1. MnPo (P6_3/mmc, no. 194): r2SCAN net magnetisation per formula unit 0.00 Bohr magnetons
2. infinite-layer YNiO2 (P4/mmm, no. 123): HSE06 (remark: doubtful; another spin order may be lower) magnetic moment 0.96 μB per formula unit
3. TaV2C2As2 (P-3m1, no. 164): PBEsol total magnetic moment 0.00 μB per formula unit
4. Ba2MnZrTe5 (Cmc2_1, no. 36): r²SCAN+rVV10 magnetic moment 0.00 μB per formula unit